Computed values

Crystal & Symmetry & Case & Theory & Remark & Result & experimental value \\
\hline
L21 MnCo₂Al & - & +2.4% biaxial strain parallel to (111) & PBEsol+SOC & - & magnetization M 1.0 μB per atom & unstrained MnCo2Al (L2_1 Heusler, Fm-3m): saturation moment per atom 1.01 μB \\
CrBe₂ & P6₃/mmc & - & DFT-PBEsol & - & bulk modulus K 119 GPa & - \\
half-Heusler LiAlGe & - & Mg(Li) center & DFT-HSE06 & - & donor level (+/0) above E_v 0.40 eV; donor level (+/0) below E_c 0.01 eV & - \\
Ti₄Mn₃Al & P4/mmm & - & DFT-r2SCAN & - & CIELAB lightness L* 79; CIELAB red-green coordinate a* -1; CIE b* 0.00; C* (CIELAB color) 1 & - \\
NiAs-type CuSn & P6₃/mmc & - & PBEsol with spin–orbit coupling & - & electron-phonon coupling strength 0.32; proportion of the total e-ph coupling strength λ carried by the three lowest-lying branches 45 %; superconducting transition temperature 0.00 K; T_c (anisotropic) 0.00 K; γ (with electron-phonon mass enhancement) 2.0 mJ/(K² mol of formula units); N(E_F) for both spins 0.32 per eV per atom & CuSn (amorphous, metallic glass): superconducting temperature 3 K \\
AuGaSe₂ & Cc & neutral Vac(Au) center, 32 atoms per supercell & DFT-PBEsol & - & average outward relaxation of the first-neighbor shell around the defect -0.278 Å; largest host-atom relaxation distance 0.422 Å & - \\
NbMnRuIr & F-43m & - & PBEsol+SOC & - & magnetization M 1.2 μB per atom & - \\
YCo₂Zn & R3m & - & DFT-PBEsol & - & elastic constant C12 80.76 GPa; elastic constant C13 58.81 GPa; elastic constant C33 132.8 GPa; elastic constant C44 37.23 GPa; maximum spin magnetic moment on a single atom 1.259 Bohr magnetons; Hill-averaged Poisson ratio 0.299 & - \\
ZrMn6GaPb5 & P-6m2 & - & SevenNet-0 (machine-learned potential) & not the ground state & VRH shear modulus G 35.78 GPa; E_Hill 90.68 GPa; elastic constant C11 128.6 GPa; elastic constant C12 41.51 GPa; elastic constant C13 25.91 GPa; elastic constant C33 139.9 GPa & - \\
Pd₂AlGa & P4/mmm & - & DFT-HSE06 & without LO-TO splitting & highest optical phonon frequency at Γ 241 cm⁻¹ & - \\
langasite-type Ba₃Co₃(TeO₆)(PO₄)₂ & - & - & r²SCAN+U & - & formation energy relative to the convex hull 1 meV atom⁻¹; crystal density 5.00 g/cc; ΔE_f with SOC -2.394 eV atom⁻¹ & - \\
Sb₄Se₃S₃ & Pmc2₁ & N(Se) center, Wyckoff position 2a (0, 0.05, 0.69) & r²SCAN+rVV10 with HSE06 band edges & further charges may be stable & transition level (3+/-) above E_v 0.23 eV; transition level (3+/-) below E_c 1.26 eV & - \\